Simulation summary

ordered LaAg3Al0.5Ga1.5 [P-6m2, hexagonal] was studied in r2SCAN meta-GGA, where its formation energy per atom equals -0.27 eV/atom.
Rb3K2AuBi2 [R-3m, rhombohedral] was studied in r2SCAN+rVV10, where its average QTAIM atomic volume of Rb equals 32.5 Å^3, its average QTAIM atomic volume of K equals 25.0 Å^3, its average QTAIM atomic volume of Au equals 39.7 Å^3 and its average QTAIM atomic volume of Bi equals 64.1 Å^3.
Ag2ZnGeS4 [Pmn21] was studied in HSE06 hybrid DFT, where its theoretical smallest direct gap equals 1.89 eV, its theoretical band gap including spin-orbit coupling equals 1.89 eV, its calculated density equals 4.59 g/cm3 and its energy relative to competing phases equals 12 meV atom⁻¹. In the lab, Ag2ZnGeS4 (tetragonal) shows a density of 4.6799 g/cm³ (calculated from X-ray lattice parameters). In the lab, Ag2ZnGeS4 (tetragonal, I-42m) shows a band gap of 2.5 eV.
Within r2SCAN meta-GGA, BaCu2S2 [P-3m1, trigonal] is found to have a formation energy per atom of -1.04 eV/atom.
Within HSE06 + SOC, electron transport in ThCN [C2/m, monoclinic] is found to have a thermoelectric power at 600 K and a carrier density of 1e+18 cm⁻³ of -715 μV/K, a thermoelectric power at 600 K and a carrier density of 1e+19 cm⁻³ of -516 μV/K, a thermoelectric power at 600 K and a carrier density of 1e+20 cm⁻³ of -318 μV/K and a thermoelectric power at 600 K and a carrier density of 1e+21 cm⁻³ of -121 μV/K.
BaSnH2Cl8 [P-1, triclinic] was studied in HSE06 hybrid DFT, where its theoretical E_gap equals 3.97 eV.
Within r2SCAN shifted to the HSE06 gap, LiBaF4 [P-1, triclinic] is found to have a n∞ of 1.63, a high-frequency relative permittivity of 2.65, a refractive index at 589 nm of 1.71, an optical anisotropy Δn in the long-wavelength limit of 0.279, a Δn(589 nm) of 0.390 and a Vd of 8.5.
Within PET-OMat-S (machine-learned potential), MnNi6Hg [P-6m2] is found to have a polycrystalline shear modulus in the Voigt-Reuss-Hill approximation of 54.33 GPa, an aggregate Young's modulus Y (VRH) of 146.4 GPa, an elastic stiffness constant C11 of 229.6 GPa, an elastic stiffness constant C12 of 133.5 GPa, an elastic stiffness constant C13 of 110.3 GPa and an elastic stiffness constant C33 of 273.8 GPa.
Within DFT (PBEsol), Fe8Ag [I4/mmm, tetragonal] (biaxially strained by -2.4% in the (001) plane) is found to have an average volume per atom of 11.7 Å³/atom.
Within r2SCAN meta-GGA, Ni3Ge2S2 [R-3m] is found to have an average QTAIM atomic volume of Ni of 11.2 Å^3, an average QTAIM atomic volume of Ge of 16.3 Å^3 and an average QTAIM atomic volume of S of 17.7 Å^3.
Within r2SCAN meta-GGA, K3ScSb2O6 [P-3m1] (at 300 K) is found to have a lattice thermal conductivity κL in the a direction of 3.9 W m⁻¹ K⁻¹, a b-direction phonon thermal conductivity kph of 3.9 W m⁻¹ K⁻¹ and a lattice thermal conductivity along the c axis of 1.5 W m⁻¹ K⁻¹.
Electron transport in BiGaSe3 [Ama2, orthorhombic] was studied in HSE06 + SOC, where its thermoelectric power at 300 K and a carrier density of 1e+18 cm⁻³ equals -377 μV/K, its thermoelectric power at 300 K and a carrier density of 1e+19 cm⁻³ equals -193 μV/K, its thermoelectric power at 300 K and a carrier density of 1e+20 cm⁻³ equals -87 μV/K and its thermoelectric power at 300 K and a carrier density of 1e+21 cm⁻³ equals -34 μV/K.
BaMg2Si2 [I4/mmm, tetragonal] was studied in r2SCAN meta-GGA, where its Ba 5p orbital occupancy per atom equals 6.0, its occupied Ba 5p band centre relative to EF equals -13.93 eV, its Si 3p orbital occupancy per atom equals 4.0 and its occupied Si 3p band centre relative to EF equals -2.49 eV.
Within HSE06+BSE, NaGeO6I [P312, trigonal] (-3% biaxial (0001) strain at constant perpendicular cell length) is found to have a binding energy of the lowest Q = 0 exciton of 1.583 eV, a lowest bright exciton energy of 4.648 eV and a refractive index at 589 nm including excitonic effects of 1.847.
Within r2SCAN meta-GGA, Y4Ru2Ag [R-3m] (remark: metallic, and in good metals electrons carry most of the heat) is found to have a ratio of bulk to shear moduli (K/G) of 3.02, a longitudinal acoustic velocity of 4.23 km/s, a transverse speed of sound of 2.03 km/s, a Debye velocity of 2.28 km/s, a characteristic Debye temperature Θ of 238 K and a κph,min of 0.57 W m⁻¹ K⁻¹.
ZnIn2GeN4 [I-42m, tetragonal] was studied in r2SCAN meta-GGA (remark: signs depend on the cell's orientation), where its electronic contribution to the Pockels coefficient r63 equals -0.48 pm/V and its electronic contribution to the Pockels coefficient r41 equals -0.49 pm/V.
The (001) surface of C24H28Nd2O26 [P-1] (ending in O over H and HO) was studied in r2SCAN+rVV10, where its outward relaxation of surface O atoms relative to the slab center equals -0.24 angstrom.
Ta3VIr4 [P2/m] was studied in r2SCAN meta-GGA, where its ħω_p equals 5.89 eV, its root-mean-square Fermi velocity equals 5.75 ×10⁵ m/s, its ρ0λ product equals 8.84 ×10⁻¹⁶ Ω m², its smallest principal plasma frequency equals 4.39 eV, its maximum plasma frequency equals 6.72 eV and its product of resistivity and electron mean free path along the most favourable axis equals 6.48 ×10⁻¹⁶ Ω m².
Cs2TiGe3O9 [P63/m, hexagonal] (at a temperature of 300 K) was studied in r2SCAN meta-GGA, where its wavenumber below which vibrational modes carry 50% of the heat current equals 45 cm^-1 and its wavenumber below which vibrational modes carry 90% of the heat current equals 254 cm^-1.
Within r2SCAN+rVV10, Ta5NbTe12 [C2/m, monoclinic] is found to have a P(EF) of -5 %.
Ru2Ta3O10 [P42/mnm, tetragonal] was studied in r2SCAN meta-GGA (remark: the magnetic order is undecided), where its largest atomic magnetic moment equals 0.31 μ_B, its saturation magnetisation μ_0M_s equals 0.07 T, its magnitude of the spin polarization at the Fermi level equals 100 % and its E(lowest non-FM order) − E(FM) equals 2.1 meV per magnetic atom.
ordered In0.5Ga1.5O3 [Cm, monoclinic] was studied in r2SCAN meta-GGA, where its εs equals 13.9.
Within r2SCAN meta-GGA, Pd2TaAl [P4/mmm, tetragonal] is found to have an average volume per atom of 15.1 Å³/atom.
Within r2SCAN meta-GGA, Ti3Pt2In3 [P-62m, hexagonal] is found to have a N(EF) including spin-orbit coupling of 0.34 per eV per atom.